We ran DFT (PBEsol) on TiHfCO (P4/mmm, tetragonal) and found that its energy of formation is -1.7 eV/atom.